trigonal TiS2 (0001) covered by rhombohedral KErTe2 (0001) by r²SCAN+rVV10 -> work of separation 0.489 J m⁻², shortest interatomic distance across the interface 3.07 Å, dipole-induced potential shift at the interface -3.77 eV
orthorhombic Au2O3 (010) covered by orthorhombic FeSe2 (001) by r²SCAN+rVV10 -> work of separation 1.75 J m⁻², shortest interatomic distance across the interface 1.89 Å, dipole-induced potential shift at the interface -1.51 eV